## ordered Ba0.5Sr0.5Zn5 [Pmmm, #47]
DFT-r2SCAN results
average partial charge on barium by Bader partitioning: 1.11 e
average partial charge on strontium by Bader partitioning: 1.32 e
average partial charge on zinc by Bader partitioning: -0.24 e